First-principles data

Ag2HgSiSe4 (100) surface in I-42m, No. 121, 14.6 Å film by PBEsol → theoretical smallest direct gap 0.654 eV
ScY2LuO6 in P3m1, No. 156 by HSE06 → theoretical smallest direct gap 5.846 eV
CdZn3Se2Te2 (11-20) surface in R3m, No. 160, 6.3 Å film by HISS → theoretical smallest direct gap 2.882 eV
C4H2N10O7 in Pc, at 6 GPa by DD-PBE0 → theoretical smallest direct gap 4.049 eV
SrHN in Cmcm, No. 63 by HSE06 → theoretical smallest direct gap 2.438 eV
Fr2CdH4 in I4/mmm, +1.8% shear strain between [001] and [110] by HISS → theoretical smallest direct gap 2.919 eV, energy relative to the unstrained cell 0.136 meV/atom, shear stress 0.114 GPa
Ag6Ge2O7 in P21, -2% uniaxial strain along [001] by HSE06 → theoretical smallest direct gap 1.409 eV, energy relative to the unstrained cell 0.534 meV/atom, uniaxial stress, positive in tension -0.546 GPa
MgSnS3 in C2/c by r2SCAN → theoretical smallest direct gap 1.559 eV